DFT results

Q: What does r²SCAN give for CaYS2 in R-3m, No. 166?
A: The stiffness coefficient c11 is 146 GPa, the stiffness coefficient c12 is 38.0 GPa, the stiffness coefficient c13 is 53.0 GPa, the stiffness coefficient c33 is 130 GPa, the stiffness coefficient c44 is 67.5 GPa and the stiffness coefficient c14 is 21.7 GPa.

Q: What does r²SCAN give for PdPtF6 in P21/c, No. 14?
A: The stiffness coefficient c46 is -2.2 GPa.

Task: estimate the r²SCAN+rVV10 result for C11H14N2OS in P-1, No. 2.
Answer: stiffness coefficient c45 1.6 GPa, stiffness coefficient c46 -2.1 GPa and stiffness coefficient c56 1.2 GPa

Q: What does r²SCAN give for Sc3MgN in Pm, No. 6?
A: The stiffness coefficient c44 is 27.6 GPa, the stiffness coefficient c55 is 19.0 GPa, the stiffness coefficient c66 is 60.5 GPa, the stiffness coefficient c15 is 9.4 GPa, the stiffness coefficient c25 is -10.1 GPa and the stiffness coefficient c35 is -3.6 GPa.

Task: estimate the r²SCAN result for Hf3RhPd2Al3 in P-62m, No. 189.
Answer: stiffness coefficient c11 213 GPa, stiffness coefficient c12 114 GPa, stiffness coefficient c13 160 GPa, stiffness coefficient c33 134 GPa and stiffness coefficient c44 90.5 GPa

Task: estimate the r²SCAN+rVV10 result for C6H8BKN4 in Cmc21, No. 36.
Answer: stiffness coefficient c44 11.1 GPa, stiffness coefficient c55 3.4 GPa and stiffness coefficient c66 6.8 GPa

Task: estimate the r²SCAN result for Gd3ONTe2 in Pnma.
Answer: stiffness coefficient c11 101 GPa, stiffness coefficient c12 43.7 GPa, stiffness coefficient c13 40.0 GPa, stiffness coefficient c22 128 GPa, stiffness coefficient c23 34.0 GPa and stiffness coefficient c33 108 GPa

Q: What does r²SCAN give for Y2GeP in Cmcm, No. 63?
A: The stiffness coefficient c44 is 38.4 GPa, the stiffness coefficient c55 is 92.8 GPa and the stiffness coefficient c66 is 52.3 GPa.

Task: estimate the r²SCAN+rVV10 result for Sr2GeS4 in P21/m, No. 11.
Answer: stiffness coefficient c46 -4.3 GPa

Task: estimate the r²SCAN result for Mg5TiAu6 in Immm, No. 71.
Answer: stiffness coefficient c44 54.1 GPa, stiffness coefficient c55 21.6 GPa and stiffness coefficient c66 56.2 GPa

Q: What does r²SCAN+rVV10 give for C10H12N8S2Zn in C2/c, No. 15?
A: The stiffness coefficient c44 is 7.3 GPa, the stiffness coefficient c55 is 6.8 GPa, the stiffness coefficient c66 is 4.7 GPa, the stiffness coefficient c15 is -2.2 GPa, the stiffness coefficient c25 is -2.6 GPa and the stiffness coefficient c35 is -1.5 GPa.

Task: estimate the r²SCAN+U result for Ba3Mo2O2(PO4)4 in P-1, No. 2.
Answer: stiffness coefficient c24 1.8 GPa, stiffness coefficient c25 2.5 GPa, stiffness coefficient c26 -1.2 GPa, stiffness coefficient c34 12.6 GPa, stiffness coefficient c35 13.1 GPa and stiffness coefficient c36 1.7 GPa